DFT results

LaMg2Ni (space group No. 63), (001) face, Mg-terminated, with LaNi beneath
functional: DFT (r2SCAN)
change in distance of the outermost Mg atoms from the slab midplane on relaxation: -0.09 angstrom

Ca2MgPt2 (space group No. 71), (011) face, Ca-terminated, with Pt beneath
functional: DFT (r2SCAN)
change in distance of the outermost Ca atoms from the slab midplane on relaxation: 0.10 angstrom